Computed values

Experimentally, In (I4/mmm) has a mean surface energy of 0.63 J/m² (generally measured just below the melting point). We ran r²SCAN+rVV10 on the (100) surface of In (Fm-3m) and found that its surface energy is 0.54 J/m2. We ran DFT-HSE06 on AgMgGaTe₃ (C222₁) and found that its computed least direct gap is 1.72 eV, its density is 5.09 g/cm³ and its energy above competing phases is 11 meV/atom.